With DFT (PBEsol), we obtain for LiSrP (P-62m, hexagonal) a volume of the conventional unit cell (9 atoms) of 195.4 Å³ and a volume per atom of 21.71 Å³.
With r2SCAN meta-GGA, we obtain for CsPbBi (C2/c, monoclinic) a volume of the conventional unit cell of 1427 Å³ and a number of atoms in the cell of 24.
Calculations on In4NSb2As (Pmm2) with HSE06 hybrid DFT yield a volume of the conventional unit cell of 220.3 Å³ and a number of formula units Z of 1.
Calculations on InGa2AlP4 (R3m, rhombohedral) with MACE-MPA-0 (machine-learned potential) yield a volume of the conventional unit cell (hexagonal axes) of 1068 Å³ and a number of atoms in the cell of 48.
With PET-OMat-S (machine-learned potential), we obtain for LuAg2 (I4/mmm, tetragonal) a volume of the conventional unit cell (Z = 2) of 122.9 Å³ and a volume per atom of 20.49 Å³.
Calculations on Cu2TeCl6 (R-3, rhombohedral) with rVV10 yield a volume of the conventional unit cell (hexagonal axes) of 655.1 Å³, a number of atoms in the cell of 27 and a volume per atom of 24.26 Å³.
With r2SCAN meta-GGA, we obtain for cobalt(II) metavanadate (I4/mmm, tetragonal) a volume of the conventional unit cell (36 atoms) of 957.6 Å³.
Calculations on SrBiFeSnO6 (R3, rhombohedral) with r2SCAN meta-GGA (remark: not the ground state) yield a volume of the conventional unit cell (hexagonal axes) of 387.6 Å³, a number of atoms in the cell of 30 and a volume per atom of 12.92 Å³.
With r2SCAN meta-GGA, we obtain for MgHfIr2 (P4/mmm) a volume of the conventional unit cell (4 atoms) of 64.36 Å³.
With r2SCANh, we obtain for GeWO4 (Cmmm, orthorhombic) a volume of the conventional unit cell (Z = 4) of 243.4 Å³.
Calculations on LiCu5 (P6/mmm, hexagonal) with SCAN yield a volume of the conventional unit cell of 78.73 Å³ and a number of atoms in the cell of 6.
With PET-MAD-S 1.6 (machine-learned potential), we obtain for Ra2AsI (R-3m, rhombohedral) a volume of the conventional unit cell (hexagonal axes, Z = 3) of 566.2 Å³.
Calculations on half-Heusler YNiSb with DFT (PBEsol) yield a volume of the conventional unit cell (Z = 4) of 246.6 Å³.
Calculations on Hf3ZrAs4O2 (Amm2, orthorhombic) with r2SCAN meta-GGA yield a volume of the conventional unit cell of 552.3 Å³ and a number of formula units Z of 2.
With DFT (PBEsol), we obtain for TaCu (R-3m) a volume of the conventional unit cell (hexagonal axes, Z = 3) of 90.64 Å³ and a volume per atom of 15.11 Å³.
Calculations on Sr2IrGa (R3m, rhombohedral) with vdW-DF-cx yield a volume of the conventional unit cell (hexagonal axes) of 374.2 Å³, a number of formula units Z of 3 and a volume per atom of 31.18 Å³.
Calculations on Lu3CuGeS7 (P6_3, hexagonal) with r2SCAN meta-GGA yield a volume of the conventional unit cell of 476.9 Å³, a number of formula units Z of 2 and a volume per atom of 19.87 Å³.
Calculations on Sr2Pd3AuSnGe3 (Cm, monoclinic) with r2SCAN meta-GGA yield a volume of the conventional unit cell of 841.4 Å³, a number of formula units Z of 4 and a volume per atom of 21.03 Å³.
Calculations on AlLa2Y (P4mm) with DFT (PBEsol) yield a volume of the conventional unit cell (Z = 1) of 114.9 Å³.
Calculations on WReS3Te (P3m1, trigonal) with r2SCAN+rVV10 yield a volume of the conventional unit cell of 116.7 Å³ and a number of formula units Z of 1.
With DFT (PBE), we obtain for PbAl2HfO6 (P-3m1, trigonal) a volume of the conventional unit cell of 124.2 Å³ and a number of atoms in the cell of 10.
With r2SCAN+rVV10, we obtain for Cu3MgBr5 (P1, triclinic) a volume of the conventional unit cell (9 atoms) of 221.0 Å³.
Calculations on wurtzite indium mononitride with PET-OMat-S+D3(BJ) (machine-learned potential) yield a volume of the conventional unit cell (Z = 2) of 63.00 Å³.
With r2SCAN meta-GGA, we obtain for NiRhAs (P4/nmm) a volume of the conventional unit cell (Z = 2) of 78.48 Å³.